First-principles data

AtIBr2 in Cmc21 by HSE06+D3(BJ) → conventional cell volume (16 atoms) 619.1 Å³